DFT results

Compound  Space group  Functional  Remark  Result
cubic CsRb3Br4  Pm-3m, No. 221  PET-OMAD-S (machine-learned potential)  -  conventional cell volume 335.4 Å³; number of atoms in the cell 8
trigonal Ti4WCN4  P3m1, No. 156  DFT (LDA)  doubtful  conventional cell volume (Z = 1) 96.28 Å³
tetragonal NaLiBe2N2  I4/mcm, No. 140  r²SCAN+rVV10  -  conventional cell volume (24 atoms) 231.1 Å³
orthorhombic Na4RaBr6  Cmcm, No. 63  r²SCAN+rVV10  -  conventional cell volume (Z = 4) 1272 Å³
BaAg2IrF8  P2/m  DFT-PBEsol  -  conventional cell volume 184.3 Å³; number of atoms in the cell 12
hexagonal SiC  P6_3mc, No. 186  GFN1-xTB (tight binding)  -  conventional cell volume (Z = 16) 361.3 Å³; volume per atom 11.29 Å³
IrCo2Al  P4/mmm  SevenNet-0 (machine-learned potential)  doubtful: it relaxed to a cell whose proportions differ from the given one's by over 8%  conventional cell volume 49.13 Å³; number of formula units Z 1
tetragonal TlCu2AsS4  I-42m, No. 121  r²SCAN+rVV10  -  conventional cell volume 331.8 Å³; number of atoms in the cell 16
orthorhombic BaSn  Cmcm, No. 63  DFT-PBE  -  conventional cell volume (8 atoms) 322.5 Å³
orthorhombic IrGaS  Pmn2_1, No. 31  MS2  -  conventional cell volume (6 atoms) 96.21 Å³
orthorhombic GaP  Fmm2, No. 42  rev-vdW-DF2  -  conventional cell volume (Z = 4) 191.3 Å³
monoclinic NbO2  C2/m, No. 12  DFT-PBE  -  conventional cell volume (Z = 8) 329.6 Å³
monoclinic In2Ga2P2SbAs  Pm, No. 6  PET-MAD-S 1.6+D3(BJ) (machine-learned potential)  -  conventional cell volume 201.6 Å³; number of atoms in the cell 8
tetragonal W5AuBi  P4mm, No. 99  DFT-r2SCAN  -  conventional cell volume (77 atoms) 1431 Å³
A15 Cr3Pt  Pm-3n  DFT-HSE06  -  conventional cell volume 97.56 Å³; number of atoms in the cell 8
trigonal Bi2GeSb2Te7  P-3m1, No. 164  r²SCAN+rVV10  -  conventional cell volume 391.2 Å³; number of atoms in the cell 12
monoclinic SnNbO3F  Cc, No. 9  r²SCAN+rVV10  -  conventional cell volume 340.1 Å³; number of formula units Z 4
Mg2CdPbSeTe3  Pm  MACE-MPA-0 (machine-learned potential)  -  conventional cell volume (8 atoms) 288.5 Å³; volume per atom 36.07 Å³
trigonal TiWNbC3  P3m1, No. 156  DFT-PBEsol  -  conventional cell volume (Z = 1) 62.18 Å³; volume per atom 10.36 Å³
tetragonal BeMgSi2P4  I-4, No. 82  PET-MAD-S 1.6 (machine-learned potential)  -  conventional cell volume 302.0 Å³; number of atoms in the cell 16
orthorhombic ZnSi2O5  Cmme, No. 67  DFT-r2SCAN  -  conventional cell volume (Z = 4) 468.8 Å³
hexagonal Ta3SbSe6  P6_322, No. 182  DFT-r2SCAN  -  conventional cell volume 459.8 Å³; number of atoms in the cell 20; volume per atom 22.99 Å³
SrPdAg4  P-6m2  DFT-PBEsol  -  conventional cell volume 120.9 Å³; number of atoms in the cell 6
hexagonal BaCo6Ni3As5  P6_3/mmc, No. 194  DFT-PBE  -  conventional cell volume 441.0 Å³; number of atoms in the cell 30